Task: estimate the r²SCAN result for the Sc-Ag-In compound Sc$_3$Ag$_2$In$_3$ (#189).
Answer: plasma frequency 3.90 eV, rms Fermi velocity 4.71 ×10⁵ m/s, resistivity times mean free path 15.9 ×10⁻¹⁶ Ω m², lowest plasma frequency 3.07 eV, highest plasma frequency 5.17 eV and resistivity times mean free path along best axis 9.60 ×10⁻¹⁶ Ω m²

Q: What does r²SCAN give for the Fe-Rh-Pt compound Fe$_3$Rh$_2$Pt (#123)?
A: The plasma frequency is 3.83 eV, the rms Fermi velocity is 3.87 ×10⁵ m/s, the resistivity times mean free path is 13.7 ×10⁻¹⁶ Ω m², the lowest plasma frequency is 2.96 eV, the highest plasma frequency is 5.14 eV and the resistivity times mean free path along best axis is 7.26 ×10⁻¹⁶ Ω m².

Q: What does r²SCAN give for the copper scandium sulfide CuSc$_7$S$_5$ (#63)?
A: The plasma frequency is 2.76 eV, the rms Fermi velocity is 3.09 ×10⁵ m/s, the resistivity times mean free path is 21.5 ×10⁻¹⁶ Ω m², the lowest plasma frequency is 2.23 eV, the highest plasma frequency is 3.27 eV and the resistivity times mean free path along best axis is 15.8 ×10⁻¹⁶ Ω m².

Q: What does r²SCAN give for the La-Rh-Tl compound LaRhTl (#189)?
A: The plasma frequency is 3.20 eV, the rms Fermi velocity is 3.48 ×10⁵ m/s, the resistivity times mean free path is 18.1 ×10⁻¹⁶ Ω m², the lowest plasma frequency is 2.78 eV, the highest plasma frequency is 3.92 eV and the resistivity times mean free path along best axis is 12.6 ×10⁻¹⁶ Ω m².

Q: What does r²SCAN give for the copper nickel sulfide CuNi$_4$S$_8$ (#216)?
A: The plasma frequency is 2.46 eV, the rms Fermi velocity is 3.05 ×10⁵ m/s, the resistivity times mean free path is 25.4 ×10⁻¹⁶ Ω m² and the spin polarisation of current is 47 %.

Q: What does r²SCAN give for the Rh-In compound Rh$_8$In (#139)?
A: The plasma frequency is 4.56 eV, the rms Fermi velocity is 2.84 ×10⁵ m/s, the resistivity times mean free path is 7.64 ×10⁻¹⁶ Ω m², the lowest plasma frequency is 4.44 eV, the highest plasma frequency is 4.79 eV and the resistivity times mean free path along best axis is 6.78 ×10⁻¹⁶ Ω m².

Q: What does r²SCAN give for the La-In-Sn compound La$_3$InSn$_3$ (#12)?
A: The plasma frequency is 1.83 eV, the rms Fermi velocity is 2.33 ×10⁵ m/s, the resistivity times mean free path is 37.3 ×10⁻¹⁶ Ω m², the lowest plasma frequency is 1.57 eV, the highest plasma frequency is 2.17 eV and the resistivity times mean free path along best axis is 26.6 ×10⁻¹⁶ Ω m².

Q: What does r²SCAN give for the zirconium cobalt aluminum boride Zr$_2$Co$_5$AlB$_2$ (#127)?
A: The plasma frequency is 2.90 eV, the rms Fermi velocity is 3.37 ×10⁵ m/s, the resistivity times mean free path is 21.6 ×10⁻¹⁶ Ω m², the lowest plasma frequency is 1.97 eV, the highest plasma frequency is 4.18 eV and the resistivity times mean free path along best axis is 11.4 ×10⁻¹⁶ Ω m².